Calculated properties

[r²SCAN+U] NiZnAgF6 (C2/c, No. 15): Cv (T = 50 K) = 39.6 J/(mol K), Cv (T = 100 K) = 98.1 J/(mol K), Cv (T = 200 K) = 167.4 J/(mol K), Cv (T = 298 K) = 194.4 J/(mol K), Cv (T = 600 K) = 216.0 J/(mol K), Cv (T = 1000 K) = 221.4 J/(mol K)
[DFT-r2SCAN] a-Ta–B–N (50 at.% Ta, 22 at.% B and 28 at.% N) (remark: a learned potential made the glass): electronic density of states at the Fermi energy = 0.31 per eV per atom, Sommerfeld parameter γ without mass enhancement = 0.88 ×10⁻⁴ k_B/K per atom
[DFT-r2SCAN] Pt2Ga with copper occupying 8 out of 16 platinum sites: reaction volume change ΔV/V0 (elements → compound) = -10.0 %, heat of formation = -0.408 eV/atom, energy above the convex hull of competing phases = 0.042 eV/atom
[r²SCAN+rVV10] a-Ge–Sb–Te (38 at.% Ge, 22 at.% Sb and 40 at.% Te) (remark: a learned potential made the glass): phonon entropy Sph (T = 300 K) = 5.42 k_B per atom, zero-point energy = 21.5 meV per atom
[DFT-r2SCAN] GaPt6Sc (P4/mmm, No. 123): E_above_hull = 0.0 meV per atom, cohesion energy = 5.92 eV atom⁻¹, DOS at EF = 0.66 per eV per atom, γ_band = 12.48 mJ/(mol K²), theoretical density = 17.39 g/cm³, formation energy with SOC = -0.766 eV atom⁻¹
[DFT-PBEsol] Sc3MgC (Pm-3m, No. 221): lowest optical-branch frequency at the BZ center (negative for an imaginary mode) = 178.5 cm^-1, average linear thermal expansion coefficient at room temperature = 7.912 10⁻⁶/K, heat-capacity-weighted average of the mode Grüneisen parameters at room temperature = 1.061, heat capacity Cp at room temperature = 115.20 J/(mol K), entropy S at T = 298.15 K = 130.45 J/(mol K)
[DFT-PBEsol] TaB4 (tantalum tetraboride) (P6_3/mmc, No. 194): lowest optical-branch frequency at the BZ center (negative for an imaginary mode) = 96.56 cm^-1, average linear thermal expansion coefficient at room temperature = 4.933 10⁻⁶/K, heat-capacity-weighted average of the mode Grüneisen parameters at room temperature = 1.310, heat capacity Cp at room temperature = 77.85 J/(mol K), entropy S at T = 298.15 K = 61.70 J/(mol K)
[DFT-r2SCAN] TiRhMnSe4 (Cm, No. 8): vibrational entropy at 50 K = 25.9 J/(mol K), vibrational entropy at 100 K = 85.4 J/(mol K), vibrational entropy at 200 K = 181.3 J/(mol K), vibrational entropy at 298 K = 245.7 J/(mol K), vibrational entropy at 600 K = 364.0 J/(mol K), vibrational entropy at 1000 K = 452.2 J/(mol K)
[DFT-r2SCAN] SrPd2Sn3 (C2/m): E_above_hull = 57 meV per atom, cohesion energy = 3.89 eV atom⁻¹, DOS at EF = 0.33 per eV per atom, γ_band = 4.68 mJ/(mol K²), theoretical density = 7.72 g/cm³, formation energy with SOC = -0.590 eV atom⁻¹
[DFT-PBEsol] Sr3STe2 (P-3m1, No. 164): lowest optical-branch frequency at the BZ center (negative for an imaginary mode) = 67.18 cm^-1, average linear thermal expansion coefficient at room temperature = 15.10 10⁻⁶/K, linear thermal expansivity normal to the c-axis at room temperature = 15.84 10⁻⁶/K, linear thermal expansion coefficient parallel to the c axis at room temperature = 13.62 10⁻⁶/K, heat-capacity-weighted average of the mode Grüneisen parameters at room temperature = 1.480, heat capacity Cp at room temperature = 148.50 J/(mol K)
[DFT-r2SCAN] AuRu3Sc4 (P4/mmm, No. 123): E_above_hull = 14 meV per atom, cohesion energy = 5.50 eV atom⁻¹, DOS at EF = 0.41 per eV per atom, γ_band = 7.84 mJ/(mol K²), theoretical density = 8.35 g/cm³, formation energy with SOC = -0.702 eV atom⁻¹
[DFT-r2SCAN] ScGe2 (scandium digermanide) (Cmcm, No. 63): Cv (T = 50 K) = 20.1 J/(mol K), Cv (T = 100 K) = 47.7 J/(mol K), Cv (T = 200 K) = 66.0 J/(mol K), Cv (T = 298 K) = 70.5 J/(mol K), Cv (T = 600 K) = 73.8 J/(mol K), Cv (T = 1000 K) = 74.4 J/(mol K)
[PBEsol+DMFT] Ti2CuAl (P4/mmm): Sommerfeld coefficient γ = 16.484 mJ/(mol K²)
[PBEsol+DMFT] hcp cobalt metal (Co) (P6_3/mmc, No. 194): Sommerfeld coefficient γ = 13.65 mJ/(mol K²); vs experiment: Sommerfeld coefficient = 4.7 mJ/(mol K²) (hex)
[r²SCAN+rVV10] Rb4U3PuSe8 (R-3m): E_above_hull = 0.0 meV per atom, cohesion energy = 4.59 eV atom⁻¹, DOS at EF = 0.19 per eV per atom, γ_band = 7.2 mJ/(mol K²), theoretical density = 6.28 g/cm³, formation energy with SOC = -1.651 eV atom⁻¹
[r²SCAN+rVV10] Ba2OTe (Cmcm, No. 63): Cv (T = 50 K) = 49.2 J/(mol K), Cv (T = 100 K) = 73.6 J/(mol K), Cv (T = 200 K) = 90.0 J/(mol K), Cv (T = 298 K) = 95.2 J/(mol K), Cv (T = 600 K) = 98.4 J/(mol K), Cv (T = 1000 K) = 99.2 J/(mol K)
[DFT-r2SCAN] PtCr3N (P-4m2, No. 115): E_above_hull = 18 meV per atom, cohesion energy = 4.70 eV atom⁻¹, DOS at EF = 0.74 per eV per atom, γ_band = 8.70 mJ/(mol K²), theoretical density = 9.80 g/cm³, formation energy with SOC = -0.512 eV atom⁻¹
[DFT-r2SCAN] Ag4CaP2 (Cmmm, No. 65): E_above_hull = 61 meV per atom, cohesion energy = 3.25 eV atom⁻¹, DOS at EF = 0.25 per eV per atom, γ_band = 4.13 mJ/(mol K²), theoretical density = 6.89 g/cm³
[DFT-r2SCAN] Y12Fe6Al (Im-3): E_above_hull = 85 meV per atom, cohesion energy = 4.24 eV atom⁻¹, DOS at EF = 0.84 per eV per atom, γ_band = 37.8 mJ/(mol K²), theoretical density = 5.03 g/cm³
[DFT-r2SCAN] Ga8CuSc2 (P4/mmm, No. 123): E_above_hull = 18 meV per atom, cohesion energy = 3.53 eV atom⁻¹, DOS at EF = 0.34 per eV per atom, γ_band = 8.9 mJ/(mol K²), theoretical density = 6.42 g/cm³
[DFT-r2SCAN] Sr2PtCmO6 (P2_1/c, No. 14): E_above_hull = 0.0 meV per atom, cohesion energy = 5.41 eV atom⁻¹, DOS at EF = 0.69 per eV per atom, γ_band = 1.96 ×10⁻⁴ k_B/K per atom, theoretical density = 8.40 g/cm³, total moment μ_tot = 6 μB per formula unit
[DFT-r2SCAN] Ag2CaGe (Cm, No. 8): E_above_hull = 94 meV per atom, cohesion energy = 3.23 eV atom⁻¹, DOS at EF = 0.34 per eV per atom, γ_band = 3.20 mJ/(mol K²), theoretical density = 6.54 g/cm³
[DFT-r2SCAN] Cr2Mo (Cmcm, No. 63): E_above_hull = 146 meV per atom, cohesion energy = 4.06 eV atom⁻¹, DOS at EF = 0.28 per eV per atom, γ_band = 2.01 mJ/(mol K²), theoretical density = 8.13 g/cm³
[DFT-r2SCAN] CuCe2S4 (P2_1/m, No. 11): E_above_hull = 34 meV per atom, cohesion energy = 5.18 eV atom⁻¹, DOS at EF = 0.49 per eV per atom, γ_band = 8.05 mJ/(mol K²), theoretical density = 5.25 g/cm³
[DFT-r2SCAN] Rh5FeNb2 (Pbam, No. 55): E_above_hull = 4 meV per atom, cohesion energy = 6.08 eV atom⁻¹, DOS at EF = 0.41 per eV per atom, γ_band = 7.76 mJ/(mol K²), theoretical density = 10.93 g/cm³
[DFT-r2SCAN] Tl3AcOs2O9 (P-3m1): E_above_hull = 85 meV per atom, cohesion energy = 4.87 eV atom⁻¹, DOS at EF = 0.42 per eV per atom, γ_band = 14.8 mJ/(mol K²), theoretical density = 10.14 g/cm³, formation energy with SOC = -1.403 eV atom⁻¹
[DFT-PBEsol] CsCl-type ruthenium monoaluminide (RuAl): average linear thermal expansion coefficient at room temperature = 7.920 10⁻⁶/K, heat-capacity-weighted average of the mode Grüneisen parameters at room temperature = 1.838, heat capacity Cp at room temperature = 45.88 J/(mol K), entropy S at T = 298.15 K = 50.58 J/(mol K)
[r²SCAN+U] FeAg2F5 (Immm, No. 71): vibrational entropy at 50 K = 34.4 J/(mol K), vibrational entropy at 100 K = 90.4 J/(mol K), vibrational entropy at 200 K = 183.2 J/(mol K), vibrational entropy at 298 K = 250.4 J/(mol K), vibrational entropy at 600 K = 380.8 J/(mol K), vibrational entropy at 1000 K = 480.0 J/(mol K)
[DFT-PBEsol] Cd2MgC3N6 (C2/m, No. 12): average high-frequency dielectric constant = 4.231, average linear thermal expansion coefficient at room temperature = 10.53 10⁻⁶/K, heat-capacity-weighted average of the mode Grüneisen parameters at room temperature = 1.238, heat capacity Cp at room temperature = 207.8 J/(mol K), entropy S at T = 298.15 K = 227.4 J/(mol K), mean long-wavelength refractive index = 2.057
[PBEsol+DMFT] TiTe3 (titanium tritelluride) (P4/mmm, No. 123), +2% biaxial strain in the (110) plane, other dimensions held: Sommerfeld coefficient γ = 85.36 mJ/(mol K²)
[DFT-PBEsol] NiIn2 (Fm-3m): average linear thermal expansion coefficient at room temperature = 14.13 10⁻⁶/K, heat-capacity-weighted average of the mode Grüneisen parameters at room temperature = 1.883, heat capacity Cp at room temperature = 74.85 J/(mol K), entropy S at T = 298.15 K = 117.21 J/(mol K)
[DFT-r2SCAN] SrGa6 (P4/mmm): E_above_hull = 43 meV per atom, cohesion energy = 2.99 eV atom⁻¹, DOS at EF = 0.30 per eV per atom, γ_band = 4.90 mJ/(mol K²), theoretical density = 5.75 g/cm³